First-principles data

triclinic Sc2Te5O13 (P-1) was studied in r2SCAN+rVV10, where its Sc RMS displacement per axis at 298 K equals 0.080 Å, its Te RMS displacement per axis at 298 K equals 0.079 Å and its O RMS displacement per axis at 298 K equals 0.102 Å.
B1 MgTe was studied in r2SCAN+rVV10, where its Mg RMS displacement per axis at 298 K equals 0.124 Å and its Te RMS displacement per axis at 298 K equals 0.101 Å.
Rb2PtAs2 (Cmcm) was studied in r2SCAN+rVV10, where its Rb RMS displacement per axis at 298 K equals 0.160 Å, its Pt RMS displacement per axis at 298 K equals 0.142 Å and its As RMS displacement per axis at 298 K equals 0.138 Å.
tetragonal Ca4GeS5 (I4) was studied in DFT-r2SCAN, where its Ca RMS displacement per axis at 298 K equals 0.097 Å, its Ge RMS displacement per axis at 298 K equals 0.173 Å and its S RMS displacement per axis at 298 K equals 0.101 Å.
Within r2SCAN+U+rVV10, monoclinic manganese indium chloride (Mn3In2Cl8) (C2/m) is found to have a Mn RMS displacement per axis at 298 K of 0.154 Å, an In RMS displacement per axis at 298 K of 0.201 Å and a Cl RMS displacement per axis at 298 K of 0.168 Å.
orthorhombic scandium platinum silicide (ScPtSi) (Pnma) was studied in DFT-r2SCAN, where its Sc RMS displacement per axis at 298 K equals 0.075 Å, its Pt RMS displacement per axis at 298 K equals 0.069 Å and its Si RMS displacement per axis at 298 K equals 0.075 Å.
tetragonal potassium lithium telluride (KLiTe) (P4/nmm) was studied in r2SCAN+rVV10, where its K RMS displacement per axis at 298 K equals 0.148 Å, its Li RMS displacement per axis at 298 K equals 0.150 Å and its Te RMS displacement per axis at 298 K equals 0.121 Å.
dolomite-type CaSnB2O6 was studied in DFT-r2SCAN, where its Ca RMS displacement per axis at 298 K equals 0.080 Å, its Sn RMS displacement per axis at 298 K equals 0.061 Å, its B RMS displacement per axis at 298 K equals 0.071 Å and its O RMS displacement per axis at 298 K equals 0.082 Å.
Within r2SCAN+rVV10, Fr2AgCmCl6 (Fm-3m) is found to have a Fr RMS displacement per axis at 298 K of 0.170 Å, an Ag RMS displacement per axis at 298 K of 0.140 Å, a Cm RMS displacement per Cartesian direction at 298 K of 0.116 Å and a Cl RMS displacement per axis at 298 K of 0.184 Å.
Within DFT-r2SCAN, Sr3Ge2B6O16 (P-1) is found to have a Sr RMS displacement per axis at 298 K of 0.085 Å, a Ge RMS displacement per axis at 298 K of 0.066 Å, a B RMS displacement per axis at 298 K of 0.073 Å and an O RMS displacement per axis at 298 K of 0.087 Å.
monoclinic potassium sodium vanadium oxide (KNaV2O6) (C2/c) was studied in DFT-r2SCAN, where its K RMS displacement per axis at 298 K equals 0.146 Å, its Na RMS displacement per axis at 298 K equals 0.129 Å, its V RMS displacement per axis at 298 K equals 0.104 Å and its O RMS displacement per axis at 298 K equals 0.133 Å.
monoclinic magnesium ruthenium oxide (MgRuO4) (P21/c) was studied in DFT-r2SCAN, where its Mg RMS displacement per axis at 298 K equals 0.076 Å, its Ru RMS displacement per axis at 298 K equals 0.066 Å and its O RMS displacement per axis at 298 K equals 0.076 Å.
Within DFT-r2SCAN, orthorhombic lead lanthanum vanadium oxide (PbLa3VO8) (Cmcm) is found to have a Pb RMS displacement per axis at 298 K of 0.087 Å, a La RMS displacement per axis at 298 K of 0.076 Å, a V RMS displacement per axis at 298 K of 0.077 Å and an O RMS displacement per axis at 298 K of 0.102 Å.
ZnAlON (Pca21) was studied in DFT-r2SCAN, where its Zn RMS displacement per axis at 298 K equals 0.091 Å, its Al RMS displacement per axis at 298 K equals 0.065 Å, its O RMS displacement per axis at 298 K equals 0.075 Å and its N RMS displacement per axis at 298 K equals 0.080 Å.
Within DFT-r2SCAN, tetragonal Ni3P is found to have a Ni RMS displacement per axis at 298 K of 0.077 Å and a P RMS displacement per axis at 298 K of 0.069 Å.
Within r2SCAN+rVV10, tetragonal zinc indium gallium selenide (ZnInGaSe4) (I-4) is found to have a Zn RMS displacement per axis at 298 K of 0.117 Å, an In RMS displacement per axis at 298 K of 0.109 Å, a Ga RMS displacement per axis at 298 K of 0.103 Å and a Se RMS displacement per axis at 298 K of 0.103 Å.
hexagonal lanthanum magnesium aluminum sulfide (La3MgAlS7) (P63) was studied in DFT-r2SCAN, where its La RMS displacement per axis at 298 K equals 0.092 Å, its Mg RMS displacement per axis at 298 K equals 0.093 Å, its Al RMS displacement per axis at 298 K equals 0.091 Å and its S RMS displacement per axis at 298 K equals 0.093 Å.
tetragonal YZn12 intermetallic (I4/mmm) was studied in DFT-r2SCAN, where its Y RMS displacement per axis at 298 K equals 0.075 Å and its Zn RMS displacement per axis at 298 K equals 0.103 Å.
Within DFT-r2SCAN, orthorhombic potassium bismuth fluoride (K2BiF5) (Pnma) is found to have a K RMS displacement per axis at 298 K of 0.143 Å, a Bi RMS displacement per axis at 298 K of 0.108 Å and a F RMS displacement per axis at 298 K of 0.153 Å.
Within DFT-r2SCAN, Ba2PdH4 (Pnma) is found to have a Ba RMS displacement per axis at 298 K of 0.108 Å, a Pd RMS displacement per axis at 298 K of 0.112 Å and a H RMS displacement per axis at 298 K of 0.195 Å.
Within r2SCAN+rVV10, CsGdS2 (P63/mmc) is found to have a Cs RMS displacement per axis at 298 K of 0.122 Å, a Gd RMS displacement per axis at 298 K of 0.085 Å and a S RMS displacement per axis at 298 K of 0.093 Å.
Within r2SCAN+U, rhombohedral nickel iron niobium oxide (Ni2FeNbO6) (R3) is found to have a Ni RMS displacement per axis at 298 K of 0.067 Å, a Fe RMS displacement per axis at 298 K of 0.066 Å, a Nb RMS displacement per axis at 298 K of 0.059 Å and an O RMS displacement per axis at 298 K of 0.073 Å.
CaMg2BiAs (P3m1) was studied in r2SCAN+rVV10, where its Ca RMS displacement per axis at 298 K equals 0.110 Å, its Mg RMS displacement per axis at 298 K equals 0.108 Å, its Bi RMS displacement per axis at 298 K equals 0.099 Å and its As RMS displacement per axis at 298 K equals 0.093 Å.
KBrF4 (I4/mcm) was studied in DFT-r2SCAN, where its K RMS displacement per axis at 298 K equals 0.157 Å, its Br RMS displacement per axis at 298 K equals 0.136 Å and its F RMS displacement per axis at 298 K equals 0.181 Å.
Within r2SCAN+U, rhombohedral strontium zinc nickel oxide (Sr3ZnNiO6) (R-3c) is found to have a Sr RMS displacement per axis at 298 K of 0.073 Å, a Zn RMS displacement per axis at 298 K of 0.080 Å, a Ni RMS displacement per axis at 298 K of 0.056 Å and an O RMS displacement per axis at 298 K of 0.080 Å.
beta-RbSiH3 was studied in DFT-r2SCAN, where its Rb RMS displacement per axis at 298 K equals 0.175 Å, its Si RMS displacement per axis at 298 K equals 0.171 Å and its H RMS displacement per axis at 298 K equals 0.236 Å.
triclinic C2H8ONI (P-1) was studied in r2SCAN+rVV10, where its C RMS displacement per axis at 298 K equals 0.183 Å, its H RMS displacement per axis at 298 K equals 0.242 Å, its O RMS displacement per axis at 298 K equals 0.194 Å, its N RMS displacement per axis at 298 K equals 0.182 Å and its I RMS displacement per axis at 298 K equals 0.179 Å.
Within r2SCAN+rVV10, Rb2TiBr6 (Fm-3m) is found to have a Rb RMS displacement per axis at 298 K of 0.186 Å, a Ti RMS displacement per axis at 298 K of 0.142 Å and a Br RMS displacement per axis at 298 K of 0.170 Å.
Within DFT-r2SCAN, In2MoO6 (P42/mnm) is found to have an In RMS displacement per axis at 298 K of 0.072 Å, a Mo RMS displacement per axis at 298 K of 0.064 Å and an O RMS displacement per axis at 298 K of 0.082 Å.
monoclinic CaLaMgAl2Si3O13H (P21/m) was studied in DFT-r2SCAN, where its O RMS displacement per axis at 298 K equals 0.078 Å.
Mg2GeO4 (Fd-3m) was studied in DFT-r2SCAN, where its Mg RMS displacement per axis at 298 K equals 0.065 Å, its Ge RMS displacement per axis at 298 K equals 0.053 Å and its O RMS displacement per axis at 298 K equals 0.065 Å.
triclinic MnSb2F12 (P-1) was studied in r2SCAN+U+rVV10, where its Mn RMS displacement per axis at 298 K equals 0.119 Å, its Sb RMS displacement per axis at 298 K equals 0.109 Å and its F RMS displacement per axis at 298 K equals 0.144 Å.